Crystal; Space group; Functional; Remark; Result
hexagonal GePt; P63mc, no. 186; PET-OMAD-S (machine-learned potential); -; "cell volume V 68.17 Å³; number of formula units Z 2; volume per atom 17.04 Å³"
double perovskite Ba2INaO6; -; GGA-PBEsol; -; "cell volume V 586.7 Å³; number of formula units Z 4"
orthorhombic GeIrTh; Amm2, no. 38; r²SCAN; -; cell volume V (Z = 6) 390.4 Å³
rhombohedral Ca3CoNiO6; R-3c, no. 167; PBE+U; -; "cell volume V (hexagonal axes) 760.3 Å³; number of atoms in the cell 66"
cubic In5Pd8Ti3; Pm-3m, no. 221; r²SCAN; -; cell volume V (16 atoms) 266.9 Å³
rhombohedral PtPu; R-3m, no. 166; r²SCAN; not the ground state; "cell volume V (hexagonal axes, Z = 3) 115.9 Å³; volume per atom 19.31 Å³"
tetragonal Ag5Mg4Sr; P4/mmm, no. 123; HSE; -; cell volume V (Z = 1) 207.2 Å³
tetragonal GaP2Y; P-4m2, no. 115; AM05; -; "cell volume V 101.5 Å³; number of formula units Z 1"
half-Heusler LiNZn; -; r²SCAN; -; cell volume V (Z = 4) 115.3 Å³
tetragonal La3Zn2; I4/mmm, no. 139; HSE; -; "cell volume V 295.3 Å³; number of formula units Z 2"
orthorhombic Al4MoPt2Ti; Pmm2, no. 25; r²SCAN; -; cell volume V (Z = 1) 122.6 Å³
Bi4TeSe3; R-3m; LDA; -; cell volume V (hexagonal axes, 24 atoms) 672.4 Å³
monoclinic Hg2Te3Zn; C2, no. 5; PET-OMat-S (machine-learned potential); -; "cell volume V 381.2 Å³; number of formula units Z 2; volume per atom 31.77 Å³"
tetragonal AgBi2LiO4Se2Zr; I-4m2, no. 119; MACE-MPA-0 (machine-learned potential); -; "cell volume V 358.0 Å³; number of atoms in the cell 22"
tetragonal PbSSeSr; P4/mmm, no. 123; HSE; -; "cell volume V 114.4 Å³; number of atoms in the cell 4; volume per atom 28.60 Å³"
cubic B6Nd; Pm-3m, no. 221; PBE+D3; -; "cell volume V (7 atoms) 69.16 Å³; volume per atom 9.880 Å³"
cubic Ag2LaSn; Fm-3m, no. 225; GGA-PBE; -; "cell volume V 382.1 Å³; number of atoms in the cell 16; volume per atom 23.88 Å³"
monoclinic B2BaCdO6Sr; Cm, no. 8; GGA-PBEsol; -; "cell volume V 281.9 Å³; number of formula units Z 2"
tetragonal P2RuTcTh; P4/nmm, no. 129; r²SCAN; -; "cell volume V 168.4 Å³; number of atoms in the cell 10"
hexagonal MoN6Nb5; P-6m2, no. 187; GGA-PBEsol; -; "cell volume V 124.0 Å³; number of atoms in the cell 12"
tetragonal Al2Ti3Zn; P4/mmm, no. 123; OFR2; -; "cell volume V (Z = 1) 93.16 Å³; volume per atom 15.53 Å³"
Li2CuCoO4; Imma; r2SCAN+U; -; "cell volume V 263.4 Å³; number of atoms in the cell 32"
CaGaN; P4/nmm; r2SCAN+rVV10; -; cell volume V (6 atoms) 94.08 Å³
Zr2VCo2; Immm; revTPSS; -; cell volume V (Z = 2) 155.0 Å³